First-principles data

Calculations on Sn5Te7 (P-3m1) with r2SCAN+rVV10 (remark: metallic, and in good metals electrons carry most of the heat) yield a P-wave velocity V_P of 2.58 km s⁻¹ and a minimum lattice thermal conductivity of 0.26 W m⁻¹ K⁻¹.